Computed values

compound & symmetry & method & result \\
\hline
RbYS$_{2}$ & R$\bar{3}$m & r2SCAN meta-GGA & unit cell volume (hexagonal axes, 12 atoms) 328.9 Å³ \\
BaSrHfSnO$_{6}$ & P4$_{2}$/mmc & MACE-MPA-0 (machine-learned potential) & unit cell volume (Z = 2) 287.5 Å³; volume per atom 14.38 Å³ \\
Ca$_{2}$Pd$_{3}$Bi & R$\bar{3}$m & r2SCAN meta-GGA & unit cell volume (hexagonal axes, Z = 3) 380.2 Å³ \\
TeAsBr & P3m1 & PBEsol+D3(BJ) & unit cell volume (3 atoms) 78.47 Å³ \\